Simulation summary

When PdSrAs in I4$_{1}$md is calculated with DFT-r2SCAN (remark: metallic, and in good metals electrons carry most of the heat), the bulk modulus divided by modulus of rigidity is 2.27, the speed of sound (longitudinal) is 4.30 km s⁻¹, the transverse sound velocity is 2.27 km s⁻¹, the mean acoustic wave velocity is 2.53 km s⁻¹, the Debye temperature T$_{D}$ is 264 K and the lower limit of lattice thermal conductivity is 0.60 W/m·K.